Q: What does HSE06 hybrid DFT give for orthorhombic CdGePAs [#24]?
A: The enthalpy of formation is -0.16 eV per atom.

Task: estimate the r2SCAN meta-GGA result for monoclinic Mg2TeO5 [#15].
Answer: enthalpy of formation -2.12 eV per atom

Q: What does WC give for monoclinic Ir2SiGeP2 [#6] (superlattice with a 1 + 1 repeat)?
A: The enthalpy of formation is -0.58 eV per atom.

Q: What does r2SCAN meta-GGA give for BiFeSe [Pbca]?
A: The enthalpy of formation is -0.03 eV per atom.

Task: estimate the RPA@r2SCAN result for Pt2Ga2Al [P-3m1].
Answer: enthalpy of formation -0.77 eV per atom

Task: estimate the r2SCAN meta-GGA result for tetragonal Na2TeCl4Br2 [#139].
Answer: enthalpy of formation -1.15 eV per atom

Task: estimate the r2SCAN meta-GGA result for monoclinic Y4AuSe2S [#10].
Answer: enthalpy of formation -1.80 eV per atom

Task: estimate the r2SCAN meta-GGA result for orthorhombic YAuZn3 [#63].
Answer: enthalpy of formation -0.48 eV per atom

Q: What does optB88-vdW give for trigonal Y9In3O2 [#164] (remark: doubtful: it includes the strain energy of another functional's geometry)?
A: The enthalpy of formation is -1.20 eV per atom.

Q: What does r2SCAN+rVV10 give for trigonal NaCdAlCl6 [#149]?
A: The enthalpy of formation is -1.77 eV per atom.

Q: What does DFT-LDA give for MoPt [Pmma] (remark: doubtful: it includes the strain energy of another functional's geometry)?
A: The enthalpy of formation is -0.36 eV per atom.

Q: What does r2SCAN+rVV10 give for monoclinic Ra3SnSi3Se [#9]?
A: The enthalpy of formation is -0.89 eV per atom.